DFT results

HSEsol predicts that triclinic Tl₂Hg₄AlBr₄Cl₅ (P1) has an ε∞ of 3.72, a min. optical phonon freq. (Γ point) of 13 1/cm and a highest Γ-point phonon frequency including LO–TO splitting of 517 1/cm.